Calculated properties

DFT-r2SCAN gives ilmenite-type ZnMnO3 a cell volume (hexagonal axes, 30 atoms) of 291.6 Å³ and a volume per atom of 9.720 Å³.
MACE-MPA-0 (machine-learned potential) gives FeTa2O6 (C2/m) a cell volume (18 atoms) of 231.8 Å³.
DFT-r2SCAN gives TiSiS (P4/nmm) a cell volume of 89.28 Å³ and a number of atoms in the cell of 6.
DFT-r2SCAN gives calcium lithium germanide (Ca2LiGe) (F-43m) a cell volume (16 atoms) of 381.4 Å³.
DFT-r2SCAN predicts that BiNbO4 (I-4m2) has a cell volume of 191.6 Å³, a number of formula units Z of 2 and a volume per atom of 15.96 Å³.
DFT-PBEsol predicts that the Mn-Ni-Fe-Co compound MnNiFe6Co6 (Amm2) has a cell volume of 307.7 Å³ and a number of formula units Z of 2.
DFT-HSE06 predicts that TiNiSi2 (Cmcm) has a cell volume (16 atoms) of 214.2 Å³.
DFT-r2SCAN predicts that Al(NO3)3 (P-3c1) has a cell volume (Z = 2) of 365.0 Å³.
DFT-PBEsol predicts that cesium calcium chloride (Cs3Ca2Cl7) (I4/mmm) has a cell volume of 788.9 Å³ and a number of formula units Z of 2.
LAK predicts that FeSi-type ReSi has a cell volume (Z = 4) of 110.0 Å³ and a volume per atom of 13.74 Å³.
r2SCAN+rVV10 gives CsGeIBr2 (P4/mmm) a cell volume (Z = 1) of 178.2 Å³.
MACE-MPA-0 (machine-learned potential) predicts that Ti3W5 (Im-3m) has a cell volume (Z = 2) of 255.3 Å³ and a volume per atom of 15.95 Å³.
r2SCAN+rVV10 predicts that the Nb-W compound Nb6W (C2/m) has a cell volume (14 atoms) of 245.2 Å³ and a volume per atom of 17.51 Å³.
SevenNet-0 (machine-learned potential) predicts that NiAs-type CrTe has a cell volume (4 atoms) of 93.37 Å³.
DFT-r2SCAN predicts that KSbBr2F4 (P42/m) has a cell volume (Z = 2) of 420.0 Å³ and a volume per atom of 26.25 Å³.
r2SCAN+rVV10 predicts that Sr4Hf3Si(BO3)8 (R-3) has a cell volume (hexagonal axes, 120 atoms) of 1380 Å³.
DFT-r2SCAN gives the Li-Er-Hg compound LiErHg2 (Fm-3m) a cell volume of 340.5 Å³ and a number of formula units Z of 4.
rev-vdW-DF2 predicts that cadmium tin oxide (CdSnO2) (P4mm) has a cell volume of 69.63 Å³, a number of atoms in the cell of 4 and a volume per atom of 17.41 Å³.
DFT-r2SCAN predicts that the Ti-Ni compound Ti3Ni13 (P-6m2) has a cell volume (Z = 1) of 178.9 Å³.
DFT-r2SCAN predicts that MgPb5Se6 (R32) has a cell volume (hexagonal axes) of 1227 Å³ and a number of atoms in the cell of 36.
GAM predicts that AgAsO3 (C2/m) has a cell volume of 259.9 Å³, a number of formula units Z of 4 and a volume per atom of 13.00 Å³.
r2SCANh gives yttrium magnesium aluminum carbide (YMg7Al13C14) (P1) a cell volume of 409.5 Å³ and a number of formula units Z of 1.
DFT-PBEsol gives the Ru-Ni-Pt-In compound RuNiPtIn (F-43m) a cell volume of 235.4 Å³ and a number of formula units Z of 4.
DFT-PBEsol predicts that cesium silver copper bromide (Cs2AgCuBr6) (I4/mmm) has a cell volume of 605.1 Å³ and a number of atoms in the cell of 20.